When Zr2NbSi (I-4, No. 82) is calculated with r²SCAN, the ρ is 6.53 g/cm³, the crystal binding energy relative to isolated atoms is 6.13 eV per atom and the density of states at the Fermi level is 0.604 per eV per atom.
We ran PBE on TiFeRu2 (Fm-3m, No. 225) and found that its ρ is 9.12 g/cm³, its decomposition energy ΔEd (compound minus competing phases) is 110 meV/atom, its crystal binding energy relative to isolated atoms is 6.19 eV per atom and its density of states at the Fermi level is 0.94 per eV per atom.
When CsLuO2 (R-3m, No. 166) is calculated with r²SCAN, the ρ is 7.98 g/cm³, the decomposition energy ΔEd (compound minus competing phases) is 1 meV/atom and the crystal binding energy relative to isolated atoms is 5.53 eV per atom. In the lab, CsLuO2 (phase not stated) shows a density of 7.8 g/cm³.
We ran PBE on K2Ag4S3 (C2/m, No. 12) and found that its ρ is 4.73 g/cm³, its decomposition energy ΔEd (compound minus competing phases) is 31 meV/atom and its crystal binding energy relative to isolated atoms is 2.83 eV per atom.
When Ag2Te3 (P21212, No. 18) is calculated with r2SCAN+rVV10, the ρ is 7.08 g/cm³, the decomposition energy ΔEd (compound minus competing phases) is 24 meV/atom and the crystal binding energy relative to isolated atoms is 2.80 eV per atom.
When TlYI4 (P-1) is calculated with r²SCAN, the ρ is 5.01 g/cm³, the decomposition energy ΔEd (compound minus competing phases) is 8 meV/atom and the crystal binding energy relative to isolated atoms is 3.22 eV per atom.
When Sr2Cu9Ga8 (R-3m, No. 166) is calculated with r²SCAN, the ρ is 7.36 g/cm³, the crystal binding energy relative to isolated atoms is 3.42 eV per atom and the density of states at the Fermi level is 0.325 per eV per atom.
When CsFe2O4 (P-1, No. 2) is calculated with r2SCAN+U, the ρ is 4.73 g/cm³ and the decomposition energy ΔEd (compound minus competing phases) is 59 meV/atom.
When K2OsO4 (I4/mmm) is calculated with r²SCAN, the ρ is 5.53 g/cm³, the decomposition energy ΔEd (compound minus competing phases) is 62 meV/atom, the crystal binding energy relative to isolated atoms is 4.54 eV per atom and the density of states at the Fermi level is 0.32 per eV per atom.
We ran PBE on anhydrous magnesium chloride (R-3m, No. 166) and found that its ρ is 1.99 g/cm³, its decomposition energy ΔEd (compound minus competing phases) is -1907 meV/atom and its crystal binding energy relative to isolated atoms is 3.36 eV per atom. In the lab, MgCl2 (chloromagnesite, R-3m) shows a density of 2.325 g/cm³.
When GdB2 (C2/m) is calculated with r²SCAN, the ρ is 7.62 g/cm³, the decomposition energy ΔEd (compound minus competing phases) is 112 meV/atom, the crystal binding energy relative to isolated atoms is 5.94 eV per atom and the density of states at the Fermi level is 0.34 per eV per atom. As measured, GdB2 (hexagonal, P6/mmm) has a density of 7.92 g/cm³ (theoretical density).
When antiperovskite CdCNi3 is calculated with PBEsol, the ρ is 9.048 g/cm³, the average nearest-neighbor distance is 2.061 Å, the unit cell dimension a is 3.806 Å and the average distance from the Cd site to its 12 nearest neighbors is 2.692 Å. As measured, it has a = 3.844 Å (cubic anti-perovskite).